{"formula": "SrIn2", "sg": "Imma", "xc": "r2SCAN", "resistivity times mean free path along worst axis [×10⁻¹⁶ Ω m²]": 52.8}
{"formula": "La2Pd4GeSb3", "sg": "P-4m2", "xc": "r2SCAN", "states at the Fermi level [per eV per atom]": 0.41}